r²SCAN+rVV10 gives TaI$_2$Br$_2$ (Immm) an E_above_hull of 0.0 meV/atom, a cohesive energy (E$_{coh}$) of 3.65 eV per atom, a ρ$_{calc}$ of 6.06 g/cc and a spin-orbit-corrected formation energy per atom of -0.799 eV per atom.
r2SCAN predicts that Mn2Ru(CN)6 (P-31m) has an E_above_hull of 149 meV/atom, a cohesive energy (E$_{coh}$) of 5.83 eV per atom and a ρ$_{calc}$ of 2.88 g/cc.
r2SCAN predicts that K$_2$BiIO$_6$ (Fm$\bar{3}$m) has an E_above_hull of 0.0 meV/atom, a cohesive energy (E$_{coh}$) of 3.40 eV per atom, a ρ$_{calc}$ of 5.76 g/cc and a spin-orbit-corrected formation energy per atom of -1.102 eV per atom.
r²SCAN+rVV10 predicts that CaPbMnSe$_3$ (calcium lead manganese selenide) (Cmcm) has an E_above_hull of 93 meV/atom, a cohesive energy (E$_{coh}$) of 4.03 eV per atom, a ρ$_{calc}$ of 5.75 g/cc and a spin-orbit-corrected formation energy per atom of -1.178 eV per atom.
r2SCAN gives EuCa3N2I2 (P3m1) an E_above_hull of 5 meV/atom, a cohesive energy (E$_{coh}$) of 3.94 eV per atom, a ρ$_{calc}$ of 4.94 g/cc and a spin-orbit-corrected formation energy per atom of -1.371 eV per atom.
r²SCAN+rVV10 gives BaSe$_2$ (barium selenide) (I4$_1$/amd) an E_above_hull of 63 meV/atom, a cohesive energy (E$_{coh}$) of 4.12 eV per atom and a ρ$_{calc}$ of 4.97 g/cc. Experimentally, BaSe2 (ThC2 type, C2/c) has a density of 4.94 g/cm³ (X-ray diffraction).
r²SCAN+rVV10 predicts that TlYSnBr$_6$ (thallium yttrium tin bromide) (P$\bar{3}$1c) has an E_above_hull of 38 meV/atom, a cohesive energy (E$_{coh}$) of 3.53 eV per atom, a ρ$_{calc}$ of 4.52 g/cc and a spin-orbit-corrected formation energy per atom of -1.392 eV per atom.
r²SCAN+U predicts that Cs$_2$LiV$_3$F$_{12}$ (cesium lithium vanadium fluoride) (R$\bar{3}$) has an E_above_hull of 0.0 meV/atom and a ρ$_{calc}$ of 3.90 g/cc.
r2SCAN predicts that intermetallic SrLa$_2$Zn (P4/mmm) has an E_above_hull of 73 meV/atom, a cohesive energy (E$_{coh}$) of 2.89 eV per atom and a ρ$_{calc}$ of 4.82 g/cc.
r²SCAN+rVV10 predicts that C$_4$H$_4$CoN$_2$O$_6$V$_2$ (C2/c) has an E_above_hull of 150 meV/atom, a cohesive energy (E$_{coh}$) of 5.38 eV per atom and a ρ$_{calc}$ of 2.77 g/cc.
r²SCAN+U+rVV10 predicts that TlMgMnCl$_5$ (thallium magnesium manganese chloride) (C2/c) has an E_above_hull of 62 meV/atom, a ρ$_{calc}$ of 3.66 g/cc and a spin-orbit-corrected formation energy per atom of -1.648 eV per atom.
r²SCAN+U gives TlSrPuBr$_6$ (thallium strontium plutonium bromide) (P$\bar{3}$1c) an E_above_hull of 29 meV/atom and a ρ$_{calc}$ of 4.70 g/cc.
r2SCAN gives K$_3$Li$_2$IO$_6$ (C2/m) an E_above_hull of 22 meV/atom, a cohesive energy (E$_{coh}$) of 3.49 eV per atom, a ρ$_{calc}$ of 3.18 g/cc and a spin-orbit-corrected formation energy per atom of -1.480 eV per atom.
r2SCAN gives Ra$_2$YPuO$_6$ (radium yttrium plutonium oxide) (Fm$\bar{3}$m) an E_above_hull of 0.0 meV/atom, a cohesive energy (E$_{coh}$) of 6.04 eV per atom, a ρ$_{calc}$ of 8.67 g/cc and a spin-orbit-corrected formation energy per atom of -3.352 eV per atom.
r2SCAN predicts that chalcopyrite BeSnAs$_2$ has an E_above_hull of 0.0 meV/atom, a cohesive energy (E$_{coh}$) of 3.45 eV per atom, a ρ$_{calc}$ of 5.18 g/cc and a spin-orbit-corrected formation energy per atom of -0.251 eV per atom.
r2SCAN predicts that Na2PdTeO6 (P-31c) has an E_above_hull of 0.0 meV/atom, a cohesive energy (E$_{coh}$) of 3.85 eV per atom, a ρ$_{calc}$ of 5.05 g/cc and a spin-orbit-corrected formation energy per atom of -1.284 eV per atom.
r²SCAN+rVV10 gives Cs$_2$ZnI$_2$Br$_2$ (Ama2) an E_above_hull of 17 meV/atom, a cohesive energy (E$_{coh}$) of 2.81 eV per atom, a ρ$_{calc}$ of 4.17 g/cc and a spin-orbit-corrected formation energy per atom of -1.497 eV per atom.
r2SCAN gives KHS$_2$O$_7$ (P2$_1$/c) an E_above_hull of 0.0 meV/atom, a cohesive energy (E$_{coh}$) of 4.15 eV per atom and a ρ$_{calc}$ of 2.38 g/cc.
r²SCAN+rVV10 gives Rb$_3$H$_2$I (P$\bar{3}$m1) an E_above_hull of 40 meV/atom, a cohesive energy (E$_{coh}$) of 2.15 eV per atom, a ρ$_{calc}$ of 3.18 g/cc and a spin-orbit-corrected formation energy per atom of -0.711 eV per atom.
r²SCAN+rVV10 gives LaPdBr (lanthanum palladium bromide) (P$\bar{3}$m1) an E_above_hull of 55 meV/atom, a cohesive energy (E$_{coh}$) of 4.83 eV per atom and a ρ$_{calc}$ of 6.16 g/cc.
r²SCAN+rVV10 gives Cs$_5$OBr$_2$ (C2) an E_above_hull of 94 meV/atom, a cohesive energy (E$_{coh}$) of 2.62 eV per atom and a ρ$_{calc}$ of 3.27 g/cc.
r²SCAN+U predicts that CrTiTaO$_6$ (chromium titanium tantalum oxide) (P$\bar{3}$1c) has an E_above_hull of 106 meV/atom, a ρ$_{calc}$ of 6.56 g/cc and a spin-orbit-corrected formation energy per atom of -2.910 eV per atom.
r²SCAN+U gives TlNb$_3$VCl$_{11}$ (thallium niobium vanadium chloride) (Pnma) an E_above_hull of 0.0 meV/atom, a ρ$_{calc}$ of 3.97 g/cc and a spin-orbit-corrected formation energy per atom of -1.526 eV per atom.
r2SCAN gives ScWN3 (R3c) an E_above_hull of 49 meV/atom, a cohesive energy (E$_{coh}$) of 6.38 eV per atom, a ρ$_{calc}$ of 7.78 g/cc and a spin-orbit-corrected formation energy per atom of -1.094 eV per atom.